Calculated properties

LiNpBr5 (C2/c, #15) by HSE -> calculated least direct gap 2.91 eV
Rb2K3TlF6 (C2/m, #12) by r²SCAN -> formation energy -2.72 eV per atom
Sc4PdGa3 (P4/mmm, #123) by r²SCAN -> interband ε2 (3 eV) 13, interband ε2 (5 eV) 10
Y3Zn2Al7 (R-3m), neutral Y vacancy (20-fold site), 48-atom cell, from the pure elements by SOGGA (remark: doubtful: it includes the strain energy of another functional's geometry) -> formation energy 3.11 eV
Hf4CuP (P4/mcc) by r²SCAN -> resistivity times mean free path along worst axis 19.5 ×10⁻¹⁶ Ω m²
Na2Au2SeS (Amm2, #38) by r²SCAN -> volume 24.2 Å³ per atom
TaAgAl (Imma, #74) by HSE -> lowest optical phonon at the zone centre (negative if imaginary) 44.75 cm⁻¹
CsScGeS3 (P21/m, #11) by r²SCAN+rVV10 shifted to the HSE06 gap -> refractive index at long wavelengths 2.54, electronic permittivity 6.43, refractive index at 589 nm 2.91, birefringence at long wavelengths 0.421, birefringence at 589 nm 0.862, onset of direct absorption at 1 per μm 1.87 eV
HfTi2Ni3PdAs4 (Pm, #6) by r²SCAN -> electrons per atom (filled shells, Hf 5d) 3.2, band centre from the Fermi level (filled shells, Hf 5d) -3.30 eV, electrons per atom (filled shells, Ti 3d) 2.9, band centre from the Fermi level (filled shells, Ti 3d) -2.38 eV, electrons per atom (filled shells, Ni 3d) 8.9, band centre from the Fermi level (filled shells, Ni 3d) -2.35 eV
P4/nmm ZrSiS(001) deposited on Fm-3m CaS(100) by r²SCAN+rVV10 -> shortest distance across 3.08 Å, interface dipole 0.18 eV
Ni2WO5 (C2/m, #12) by r²SCAN+U -> largest atomic moment 1.68 μB, magnetisation 0.26 T, lead of parallel spins over the best other order -34 meV per magnetic atom
LiVOF4 (P21/c, #14) by r²SCAN -> formation energy -3.00 eV per atom
ZrMnSi (P-62m, #189) by r²SCAN -> colour CIELAB (L*) 77, colour CIELAB (a*) 0.00, colour CIELAB (b*) 9, colour CIELAB (C*) 9
Sc3IrZn8 (R3m, #160) by r²SCAN -> resistivity times mean free path along worst axis 79.5 ×10⁻¹⁶ Ω m²
Li2UMo2O10 (P-1, #2) by r²SCAN shifted to the HSE06 gap -> refractive index at 589 nm (at 17° from a) 1.88, refractive index at 589 nm (at 32° from b) 1.92, refractive index at 589 nm (at 20° from c) 1.95
Nd4V5Si4O22 (P-1, #2) by r²SCAN+U -> other spins edge below the valence band top 2.35 eV, other spins edge above the conduction band bottom 0.75 eV
YScZn2 (P4/mmm, #123) by r²SCAN -> unscreened plasma energy of free electrons 4.23 eV, least unscreened plasma energy over polarisations 4.09 eV, lowest plasmon 13.00 eV, sunlight absorbed by an opaque piece 48 %, daylight through a 10 nm film 26 %, width of hyperbolic range 0.00 eV
ZnGa2GeN4 (I-42m, #121), O substituting for N (O_N) by r²SCAN with HSE06 band edges -> transition level above valence band (+1/0) 2.96 eV, transition level below conduction band (+1/0) 0.03 eV
Cs2HgIBr3 (P21/m) by r²SCAN+rVV10 -> electrons per atom (filled shells, Cs 5p) 6.0, band centre from the valence band top (filled shells, Cs 5p) -6.91 eV, electrons per atom (filled shells, Hg 5d) 10, band centre from the valence band top (filled shells, Hg 5d) -5.70 eV, electrons per atom (filled shells, I 5p) 5.5, band centre from the valence band top (filled shells, I 5p) -0.88 eV
Be3ZnTe4 (P-43m, #215), S substituting for Te (S_Te), 1 of 32 replaced by PBEsol+D3(BJ) (remark: doubtful: it includes the strain energy of another functional's geometry) -> substitution energy -1.12 eV
Ti3NbMn (C2/m) by r²SCAN -> states at the Fermi level 1.00 per eV per atom
Sr2Ag5Zn4 (Fmmm, #69) by r²SCAN -> unscreened plasma energy of free electrons 4.74 eV, least unscreened plasma energy over polarisations 4.26 eV, lowest plasmon 8.65 eV, plasmonic quality −ε1/ε2 at 633 nm 1.6, sunlight absorbed by an opaque piece 24 %, daylight through a 10 nm film 41 %
ScO (P63/mmc, #194) by r²SCAN -> quadrupole coupling size (O) 1.76 MHz, highest NQR line (O) 0.527 MHz
CrCo2Ir (Cmcm) by r²SCAN + spin-orbit coupling -> orbital moments (spins along c, Co) 0.079 μB, orbital moments (spins along a, Cr) 0.026 μB, orbital moments (spins along a, Co) 0.080 μB
Pd3CuZn12 (P4/mmm) by r²SCAN -> mean Bader basin volume (Pd) 17.5 Å³, mean Bader basin volume (Cu) 13.3 Å³, mean Bader basin volume (Zn) 12.8 Å³
BaThBr6 (Pmma, #51), O substituting for Br (O_Br), Wyckoff position 4i (0.07, 0, 0.86), at the chemical potential limit that most favours the defect by r²SCAN+rVV10 with HSE06 band edges -> formation energy with Fermi level in mid gap 0.84 eV
Ta2Nb2VN5 (P-6m2, #187) by GGA-PBEsol -> lowest optical phonon at the zone centre (negative if imaginary) 90.95 cm⁻¹
La2OSe2 (Ibam, #72) by r²SCAN -> elastic constant (C44) 27.1 GPa, elastic constant (C55) 36.4 GPa, elastic constant (C66) 32.4 GPa
IrAl3 (P63/mmc, #194), Co substituting for Al (Co_Al) (11-fold site), doped with 16.7% cobalt by GGA-PBEsol -> density of states within about 0.4 eV of the Fermi level 0.530 states/eV per atom
Na2SeO3 (P21/c, #14) by r²SCAN -> electronic permittivity 2.76, ionic permittivity 3.67, refractive index 1.66, birefringence 0.103, reflectance below the gap 0.062, electronic polarisability 7.27 Å³ per formula unit
Ag2SeF6 (P42/mnm, #136) by r²SCAN -> nearest neighbours (Se–F) 1.94 Å, nearest neighbours (Ag–F) 2.40 Å
TaNbInC (P-3m1) by OFR2 -> volume 15.5 Å³ per atom